DFT results

Compound & Space group & Functional & Highest longitudinal-optic (LO) polar mode frequency [cm-1] & measured \\
\hline
CuLuO2 & #166 & DFT-r2SCAN & 722 & - \\
thortveitite (scandium disilicate) & - & DFT-r2SCAN & 1226 & - \\
AlCCl4CuO & #2 & r2SCAN and r2SCAN+rVV10 & 2177 & - \\
rubidium pentafluoroantimonate & #63 & DFT-r2SCAN & 559 & - \\
AsAuNa2 & #63 & DFT-r2SCAN & 247 & - \\
Mo2S4Se2W & #156 & r2SCAN and r2SCAN+rVV10 & 466 & - \\
zinc telluride & #181 & r2SCAN and r2SCAN+rVV10 & 206 & ZnTe (zincblende, F-43m): zone-centre LO phonon = 206 cm⁻¹ (single crystal, 298 K, Raman scattering) \\
B2C6Ca & #42 & DFT-r2SCAN & 1461 & - \\
rhodium(III) sulfide & #167 & DFT-r2SCAN & 393 & - \\
Mn2O6SnZn & #146 & r2SCAN+U and HSE06 & 637 & - \\
Ag2BaO4 & #88 & DFT-r2SCAN & 636 & - \\
ZnC4O4·2H2O & #15 & DFT-r2SCAN & 3564 & - \\
La2ScTiO6 & P21/c & r2SCAN+U and HSE06 & 676 & - \\
BaGeIrO6 & #149 & r2SCAN and HSE06 & 710 & - \\
silver indium sulfide & #166 & DFT-r2SCAN & 280 & - \\
HZO & #14 & DFT-r2SCAN & 738 & - \\
As2O2Sr2Zn3 & #139 & DFT-r2SCAN & 491 & - \\
SnTe4Y2 & #12 & r2SCAN and r2SCAN+rVV10 & 196 & - \\
CuLa2O6Ti & #14 & r2SCAN and HSE06 & 699 & - \\
NaH2AsO4·H2O & #11 & r2SCAN and r2SCAN+rVV10 & 3558 & - \\
Bi2InCrO6 & P21/c & r2SCAN+U and HSE06 & 621 & - \\
CoNiO6Te & #102 & PBEsol+U & 723 & - \\
InS2Y & #160 & r2SCAN and r2SCAN+rVV10 & 312 & - \\
AsClCo2O4 & #11 & r2SCAN+U and HSE06 & 986 & - \\
CaSO4·2H2O & C2/c & r2SCAN and r2SCAN+rVV10 & 3688 & - \\
GeMg3Te4 & #121 & r2SCAN and r2SCAN+rVV10 & 280 & - \\
AsBrHg3S4 & #186 & DFT-r2SCAN & 383 & - \\
thortveitite-type Mn2P2O7 & C2/m & PBEsol+U & 1183 & - \\
ClHHgO4 & #57 & r2SCAN and r2SCAN+rVV10 & 3367 & - \\
BK3S3 & #14 & r2SCAN and r2SCAN+rVV10 & 843 & - \\
CaF6InV & #149 & r2SCAN+U and HSE06 & 563 & - \\
BeGeSb2 & #122 & r2SCAN and r2SCAN+rVV10 & 507 & - \\